YSc5Ni6 (space group Cmmm); r²SCAN; energy above the convex hull: 25 meV atom⁻¹; atomization energy per atom: 4.77 eV per atom; D(EF): 0.65 per eV per atom; bare Sommerfeld coefficient: 18.5 mJ/(mol K²); calculated density: 5.70 g/cm3